{"formula": "Ba3SrGa", "sg": "P42/mnm", "xc": "r2SCAN", "field gradient Vzz (Sr) [×10²¹ V/m²]": 5.45, "field gradient's asymmetry (Sr)": 0.47, "quadrupole coupling size (Sr) [MHz]": 40.2, "highest NQR line (Sr) [MHz]": 6.58, "field gradient Vzz (Ga) [×10²¹ V/m²]": 5.94, "field gradient's asymmetry (Ga)": 0.14}
{"formula": "LiVMoO₄Cl", "sg": "#11", "xc": "r2SCAN+U", "field gradient Vzz (Cl) [×10²¹ V/m²]": 9.03, "field gradient's asymmetry (Cl)": 0.13, "quadrupole coupling size (Cl) [MHz]": 17.8, "highest NQR line (Cl) [MHz]": 8.95}
{"formula": "MgRh₆Si₄", "sg": "#187", "xc": "r2SCAN", "field gradient Vzz (Mg) [×10²¹ V/m²]": -0.57, "field gradient's asymmetry (Mg)": 0.00, "quadrupole coupling size (Mg) [MHz]": 2.74, "highest NQR line (Mg) [MHz]": 0.821}
{"formula": "ScInTe₃", "sg": "#36", "xc": "r2SCAN+rVV10", "field gradient Vzz (Sc) [×10²¹ V/m²]": -0.72, "field gradient's asymmetry (Sc)": 0.89, "quadrupole coupling size (Sc) [MHz]": 3.81, "highest NQR line (Sc) [MHz]": 0.748, "field gradient Vzz (In) [×10²¹ V/m²]": -4.37, "field gradient's asymmetry (In)": 0.70}